{"formula": "Th2CN", "sg": "R-3m", "xc": "anisotropic Eliashberg theory in PBEsol, with spin-orbit coupling", "superconducting transition temperature from anisotropic Eliashberg theory including spin-orbit coupling [K]": 14.9}